First-principles data

## CdAl2O4 (space group Pnma, no. 62)
r2SCAN results
net moment: 0.00 μB per formula unit

## Ce2HfB6C3 (space group P6/mmm, no. 191)
r2SCAN results
magnetic moment: 0.00 μB/formula unit

## Rb2OSeCl4 (space group Cmcm, no. 63)
r²SCAN+rVV10 results
magnetic moment: 0.00 μB per formula unit

## Li9RhPt6Al20 (space group C2/m, no. 12)
BEEF-vdW results
net magnetic moment: 0.00 μB per formula unit

## UMn2P2 (space group Pnma, no. 62)
PBE results
magnetic moment: 0.00 μB/formula unit

## Ni3CuPt2 (space group C2/m, no. 12)
LDA results
magnetic moment: 2.06 μB per formula unit

## AlAcSnBr8 (space group I-4, no. 82)
optB86b-vdW results
total magnetic moment: 0.00 μB/formula unit

## alpha-MoO3 (space group Pnma)
r²SCAN+U results
magnetic moment per formula unit: 0.00 μB

## Li4TiO4 (space group Cmcm)
r2SCAN results
net magnetic moment: 0.00 μB/formula unit

## Fe6CoPt2Ni (space group P4mm, no. 99)
LDA results
remark: another spin order may be lower
net moment: 18.77 μB per formula unit

## Cs5PtO2Se (space group P4/mmm, no. 123)
r²SCAN+rVV10 results
net moment per formula unit: 0.00 μB

## RbReCl6 (space group R-3, no. 148)
r2SCAN results
net moment: 2.0 μB/formula unit

## RbFeO2 (space group Ima2, no. 46)
r²SCAN+U results
total magnetic moment: 0.00 μB/formula unit

## BaTiP2 (space group P4/nmm)
r2SCAN results
net moment: 0.00 μB per formula unit

## Ca3FeAlHf2SiO12 (space group I-42d, no. 122)
r²SCAN+U results
net magnetic moment: 0.00 μB/formula unit

## Sr3CuPtO6 (space group C2/c)
EV93 results
remark: other calculations of this phase find no net moment
magnetic moment: 1.00 μB per formula unit